Within r2SCAN, Ni2InSe2S [Cc] is found to have a unit cell volume (Z = 4) of 509.8 Å³ and a volume per atom of 21.24 Å³. Within r2SCAN, GeBi₂Te₄ [I4̄m2, No. 119] is found to have a unit cell volume of 470.5 Å³ and a number of formula units Z of 2. PdY₂Ca [Cmcm, No. 63] was studied in r2SCAN, where its unit cell volume (Z = 4) equals 466.4 Å³. Within MACE-MPA-0+D3(BJ) (machine-learned potential), Sr₂CdPBi [Cmc2₁, No. 36] is found to have a unit cell volume (Z = 4) of 590.3 Å³. K4EuP2S8 [Ibam] was studied in r²SCAN+rVV10, where its unit cell volume (Z = 4) equals 1519 Å³. ordered InP₀.₄Sb₀.₆ [R3m, No. 160] was studied in r²SCAN+rVV10, where its unit cell volume (hexagonal axes) equals 925.7 Å³ and its number of atoms in the cell equals 30. Within r2SCAN, Rh3Tl2S2 [R-3m] is found to have a unit cell volume (hexagonal axes) of 396.3 Å³ and a number of formula units Z of 3. PtMgLiP [F4̄3m, No. 216] was studied in PBEsol, where its unit cell volume (16 atoms) equals 225.0 Å³. AlNi₄La₂Si₃ [P4̄m2, No. 115] was studied in PBEsol, where its unit cell volume equals 160.0 Å³ and its number of formula units Z equals 1. Within r2SCAN, CsNa5P2 [P3m1] is found to have a unit cell volume of 229.6 Å³, a number of formula units Z of 1 and a volume per atom of 28.70 Å³. CsKTa2S6 [P3m1] was studied in r²SCAN+rVV10, where its unit cell volume equals 262.7 Å³, its number of atoms in the cell equals 10 and its volume per atom equals 26.27 Å³. Mo₃Zr₃C₂N₄ [P3m1, No. 156] was studied in LDA, where its unit cell volume (12 atoms) equals 130.6 Å³.